Simulation summary

When Pb2Se3S (R-3m) is calculated with rSCAN (remark: doubtful: it includes the strain energy of another functional's geometry), the energy of mixing from PbS2 and PbSe2 in the Fd-3m structure is 0.859 meV/atom.